Simulation summary

1. Co1 Mg5 O6 (C2/m): r2SCAN+U max. atomic-sphere spin moment ms 2.61 Bohr magnetons
2. Ag2HgGeS4 (Pc), neutral Ge vacancy, Ge-rich: DFT-r2SCAN change in total magnetic moment 0.0 Bohr magnetons
3. Al1 Mg14 Ni1 O16 (P4/mmm): r2SCAN+U computed VBM–CBM gap 1.0 eV
4. Be1 Cd1 S4 Zn2 (Cm): DFT-r2SCAN static k value 9
5. NdNiO2 (P4/mmm): r2SCAN+U bulk modulus B 165 GPa
6. Sr3TeO6 (P21/c): DFT-HSE06 computed VBM–CBM gap 5.2 eV
7. Al1 In2 P3 (I4̄m2), 600 K: DFT-r2SCAN phonon thermal conductivity in the a direction inside one 100 nm grain 7.2 W/m-K, single-grain lattice thermal conductivity κl (b axis, 100 nm grain) 7.2 W/m-K, lattice thermal conductivity κL of an individual 100 nm crystallite along the c axis 3.1 W/m-K
8. Ga4 Sr3 Zn7 (C2/m): DFT-r2SCAN volume per atom 20 A^3/atom
9. O4 Pd1 Sb1 (I4₁md): DFT-r2SCAN ωp 1.60 eV, RMS Fermi velocity 3.15 ×10⁵ m/s, interconnect figure of merit ρλ 61.8 ×10⁻¹⁶ Ω m², lowest plasma frequency ωp 1.58 eV, maximum plasma frequency 1.62 eV, electrical resistivity times electron mean free path (ρ·λ) for transport along the best axis 56.8 ×10⁻¹⁶ Ω m²
10. S3 Sr1 (Aea2), under biaxial strain of +2.4% in the (001) plane: B3LYP computed VBM–CBM gap 2.6 eV
11. C₁₁H₁₂FIN₄O₃ (P1): r2SCAN+rVV10 shifted to the HSE06 gap long-wavelength limit of the optical refractive index n∞ 1.78, optical dielectric constant 3.17, real part of the complex refractive index at 589 nm 1.83, long-wavelength Δn 0.335, birefringence at 589 nm 0.382, Abbe value 22
12. Ga1 In8 Pt3 (Pm3̄m): DFT-r2SCAN electric field gradient Vzz at In 5.72 ×10²¹ V/m², EFG asymmetry parameter η at the In site 0.00, In NQCC (absolute value) 107 MHz, highest In NQR frequency 17.8 MHz, electric field gradient Vzz at Ga 0.00 ×10²¹ V/m²